Calculated properties

compound & symmetry & theory & result \\
\hline
ScInAl$_{2}$N$_{4}$ & C2/m & SCAN+rVV10 & cell volume 160.8 Å³; number of formula units Z 2 \\
In$_{3}$TeIS & P3m1 & rev-vdW-DF2 & cell volume V 184.2 Å³; number of atoms in the cell 6; volume per atom 30.69 Å³ \\
Na$_{2}$SrSe$_{2}$ & P$\bar{3}$m1 & DFT-PBEsol & unit cell volume 135.2 Å³; number of atoms in the cell 5; volume per atom 27.05 Å³ \\
V$_{5}$CrFe$_{4}$ & P4/mmm & DFT-r2SCAN & volume of the unit cell (10 atoms) 127.9 Å³ \\
PdPtAu$_{2}$ & R3m & DFT-r2SCAN & cell volume V (hexagonal axes) 195.2 Å³; number of atoms in the cell 12; volume per atom 16.27 Å³ \\
AgAu$_{2}$Sc$_{6}$Ga$_{3}$O$_{15}$ & P$\bar{6}$m2 & DFT-r2SCAN & volume of the unit cell (27 atoms) 332.1 Å³ \\
Au$_{2}$CaSnS$_{3}$Te & Cm & WC & cell volume 416.0 Å³; number of atoms in the cell 16 \\
Ag2BiGeO5 & P-3 & r2SCAN+rVV10 & conventional cell volume 750.6 Å³; number of atoms in the cell 54 \\
TaNb5Co2 & I4/mmm & DFT-r2SCAN & volume of the conventional unit cell 257.1 Å³; number of formula units Z 2 \\
Cs$_{2}$Cu$_{3}$FeF$_{12}$ & C2/m & r2SCAN+U & unit-cell volume (36 atoms) 547.2 Å³ \\
Cr$_{2}$VTe$_{4}$ & Cm & DFT-r2SCAN & volume of the unit cell 348.7 Å³; number of formula units Z 2 \\
Y$_{2}$O$_{2}$Se & I4/mmm & r2SCAN+rVV10 & volume of the conventional unit cell (Z = 2) 174.2 Å³ \\